Calculated properties

With DFT-r2SCAN, we obtain for MgAg2Al [P4/mmm] a ρλ along the worst axis of 13.2 ×10⁻¹⁶ Ω m². With PBE+D3, we obtain for 2H-SnS2 [P-3m1] (remark: the highest polar mode's) an ωTO(Γ) of 333 1/cm. Calculations on Au2ZrGe [P4/mmm] with DFT-r2SCAN yield a computed band-gap energy (incl. SOC) of 0.00 eV. With DFT-r2SCAN, we obtain for Ba2AuGa4Ge3 [P-4m2] an unscreened plasma energy of the conduction electrons of 3.69 eV, a minimum principal-axis bare plasma energy ħω_p,min of 1.48 eV, a lowest plasmon energy of 12.30 eV, a −Re(ε)/Im(ε) at a wavelength of 633 nm of 0.12, a solar absorptance of an opaque sample of 39 % and a daylight transmittance of a 10 nm film of 22 %. With DFT-r2SCAN, we obtain for the (10-110) surface of ScHf4N5 [R-3m] (ending in ScHf4N5 over ScHf4N5) a work function Φ of 2.02 eV. Calculations on In2Ga5PSb6 [R3m] with PET-OMAD-S (machine-learned potential) yield a lowest zone-center optical phonon frequency (negative if imaginary) of 22.64 1/cm. With HLE16, we obtain for RbAsCl2F2 [C2] an orientationally averaged electronic relative permittivity εr,∞ of 2.124 and a directionally averaged long-wavelength refractive index of 1.458. With r2SCAN+rVV10, we obtain for the Al (100) (Fm-3m)/Ag3PO4 (100) (P-43n) interface, lattice match 4 a minimum distance across the interface d_min of 1.80 Å and an interfacial dipole energy of -0.816 eV. With DFT-r2SCAN, we obtain for Na2MnCr2Se6 [C2/m] (remark: may be too low, without LO-TO splitting) a phonon cutoff frequency of 290 1/cm. With r2SCAN+rVV10, we obtain for Ag3ReCl8 [C222] a net magnetization of 0.19 μB/atom. With HSE06+SOC, we obtain for n-type conduction in Ba2HfO4 [Pbam] a Seebeck coefficient at 900 K and a carrier concentration of 1e+18 cm⁻³ of -581 uV/K, a Seebeck coefficient at 900 K and a carrier concentration of 1e+19 cm⁻³ of -383 uV/K, a Seebeck coefficient at 900 K and a carrier concentration of 1e+20 cm⁻³ of -195 uV/K and a Seebeck coefficient at 900 K and a carrier concentration of 1e+21 cm⁻³ of -69 uV/K. With DFT-r2SCAN, we obtain for Sc6AlSn2 [P-62m] a color coordinate L* of 75, a redness (a*) of 4, a color parameter b* of 4 and a C*ab of 6. With r2SCAN+SOC, we obtain for valence-band holes in LaY2In3Te6 [C2/m] (remark: The undoped crystal's own electrons and holes change the coefficient by 10 μV/K or more up to 10¹⁸ per cm³ at 300 K, up to 10¹⁹ at 600 K and up to 10¹⁹ at 900 K, and the second set's often at heavier doping and lower temperature too. Those values hang on the gap, and on giving electrons and holes the same relaxation time. r2SCAN usually makes a gap too narrow. HSE06 gives these bands a gap of 0.28 eV) a Seebeck coefficient at 300 K and a carrier concentration of 1e+18 cm⁻³ of 231 uV/K, a Seebeck coefficient at 300 K and a carrier concentration of 1e+19 cm⁻³ of 107 uV/K and a Seebeck coefficient at 300 K and a carrier concentration of 1e+20 cm⁻³ of 30 uV/K. With DFT-r2SCAN, we obtain for the U4Al7Si5 (112) surface [I4/mmm] (terminated by U4Al7Si5 over U4Al7Si5) a surface energy γ of 1.32 J/m². With DFT-r2SCAN, we obtain for K2TlPaS4 [P2/m] a bandgap (r2SCAN, SOC not included) of 1.16 eV. With DD-r2SCANH, we obtain for SrGeS2 [R-3m] a computed band gap of 2.49 eV.